First-principles data

- Rh2UO6 (P42/mnm): r²SCAN + spin-orbit coupling (remark: The undoped crystal's own electrons and holes change the coefficient by 10 μV/K or more up to 10¹⁹ per cm³ at 600 K and up to 10²⁰ at 900 K, and the second set's often at heavier doping and lower temperature too. Those values hang on the gap, and on giving electrons and holes the same relaxation time. r2SCAN usually makes a gap too narrow. HSE06 gives these bands a gap of 1.96 eV) undoped electrical conductivity over relaxation time along the a axis at 300 K 0.00069 ×10¹⁸ per Ω m s, undoped electrical conductivity over relaxation time along the a axis at 600 K 0.18 ×10¹⁸ per Ω m s, undoped electrical conductivity over relaxation time along the a axis at 900 K 1.2 ×10¹⁸ per Ω m s, intrinsic σ/τ along c at 300 K 0.00079 ×10¹⁸ per Ω m s, intrinsic σ/τ along c at 600 K 0.21 ×10¹⁸ per Ω m s, intrinsic σ/τ along c at 900 K 1.3 ×10¹⁸ per Ω m s
- 3R-tungsten disulfide, 2D sheet, thickness of 4 layers: r²SCAN+D3(BJ) cleavage energy E_cl 0.49 J m⁻²
- MnZrNbN2 (P4/nmm): r2SCAN mean atomic volume 12.0 Å3/atom
- Ca6In2ON (Fm-3m, no. 225): r2SCAN N 2p PDOS per atom integrated over occupied states 4.9, occupied N 2p band centre relative to E_F -1.96 eV
- KLiZnTe2 (P3m1, no. 156): SevenNet-l3i5 (machine-learned potential) min. optical phonon freq. at Γ (imag. as negative) 47.10 cm^-1
- Na2C2 (Immm): r2SCAN NN C–C separation 1.25 Å, first-neighbor distance r(Na–C) 2.59 Å
- Sc4Pt3Cu (Pm): r2SCAN real permittivity ε′ at 633 nm 0.63, imaginary part of the relative permittivity at 633 nm 15
- Ag2SnTe2S (Cmc21, no. 36): r²SCAN+rVV10 mean atomic volume 29.6 Å3/atom
- pyrochlore dysprosium stannate: r2SCAN first-neighbor distance r(Sn–O) 2.05 Å, first-neighbor distance r(Dy–O) 2.25 Å
- 8H-zinc sulphide, (10-10) facet, Zn2S2 termination above Zn3S3 and, on the other side, Zn3S3 termination above Zn3S3: r2SCAN avg. surface energy γ_s 0.85 J m⁻², occupied surface-state level above the bulk VBM 2.07 eV, mean tensile surface stress τ (in-plane average) -0.1 N/m
- Be4SO7 (F-43m, no. 216): PBEsol polycrystalline longitudinal sound velocity 11.00 km/s, polycrystalline transverse sound velocity 6.517 km/s, Debye temperature derived from elastic moduli 1080 K
- Bi2NiO5 (P-1, no. 2): r²SCAN+U+rVV10 calculated minimum vertical gap between the valence and conduction bands 0.91 eV
- CuBSeS (P-4, no. 81), superlattice period 2 + 2: B3LYP strong-absorption onset (α = 10 μm⁻¹) 4.150 eV, reflectance R at λ = 589 nm 22.20 %, refractive index at a wavelength of 589 nm 2.781, optical extinction coefficient at a wavelength of 589 nm 0.000, refractive index at a wavelength of 193 nm 2.425, optical extinction coefficient at a wavelength of 193 nm 1.882
- TeSe2 (R-3m, no. 166), N_Se, at the chemical potential limit most favorable to the defect: r²SCAN+rVV10 with HSE06 band edges defect formation energy E^f for a mid-gap Fermi level 3.38 eV
- RbAgSb2S4 (C2, no. 5): r2SCAN CBM effective mass 0.42 m0
- Ba6Te3Se2S (C2/m, no. 12): r²SCAN+rVV10 Se 4p PDOS per atom integrated over occupied states 5.5, VBM-referenced center of mass of the occupied Se 4p partial DOS -1.28 eV, S 3p PDOS per atom integrated over occupied states 5.5, VBM-referenced center of mass of the occupied S 3p partial DOS -1.41 eV
- CoH4C6O3 (P-1, no. 2): r²SCAN + spin-orbit coupling valence-band spin splitting 0.00 meV, coefficient α of the SOC-induced valence-band spin splitting 0.00 eV Å, conduction-band spin splitting 0.00 meV, spin-splitting coefficient α_CB 0.00 eV Å
- CaEuFeNbO6 (F-43m, no. 216): r²SCAN+U Θ_CW -101 K
- ScSi2TaO8 (I-4, no. 82): PBEsol min. optical phonon freq. at Γ (imag. as negative) 194.9 cm^-1, average high-frequency dielectric constant 4.777, lattice thermal conductivity (κ_xx + κ_yy + κ_zz)/3 at 300 K 10.96 W/(m·K), phonon thermal conductivity κ_ph in the plane normal to c at 300 K 12.60 W/(m·K), c-axis phonon thermal conductivity κ_ph at T = 300 K 7.688 W/(m·K), direction-averaged lattice contribution to the thermal conductivity at 300 K with every element isotopically pure 10.98 W/(m·K)
- Na2ZnB2O5 (C2/c, no. 15): r²SCAN shifted to the HSE06 gap 589 nm refractive index for polarization 42° off the c-axis 1.52, refractive index n at 35° from [100] (λ = 589 nm) 1.57, n (E ∥ b, λ = 589 nm) 1.59
- Y6InAl5 (Immm, no. 71): r2SCAN electric field gradient (EFG) V_zz at indium nuclei 0.25 ×10²¹ V/m², quadrupole asymmetry parameter for indium 0.54, size of the In NMR quadrupolar coupling C_Q 4.72 MHz, highest NQR transition frequency for In 0.768 MHz
- BaAu (P63/mmc): PBEsol c13 25.38 GPa, c33 83.26 GPa, c44 14.12 GPa, isotropically averaged Drude plasma energy 3.842 eV, unscreened plasma energy in the basal plane 2.933 eV, Drude plasma frequency for light polarized along c 5.203 eV
- L12 Fe3Ga (Pm-3m), -0.75% uniaxial strain along [111]: r²SCAN+SOC D(E) averaged from about 0.2 eV below to about 0.2 eV above E_F 0.379 states/eV per atom, largest single-site spin moment (m_max) 2.505 μB, largest absolute orbital contribution to an atom's magnetic moment 0.045 μB; vs measured: unstrained Fe3Ga (Fm-3m): ordered moment = 1.5 μB (for Fe, 298 K, site A)
- Pt (110)/rhombohedral LaAlO3 (10-14) junction, coincidence cell 2: r²SCAN+rVV10 (remark: this method failed a lab check: work of separation) work of separation W_sep 1.74 J m⁻²